When Tl2MnI2Br2 in C2/m is calculated with r2SCAN+U+rVV10, the net magnetic moment is 0.00 μB per formula unit.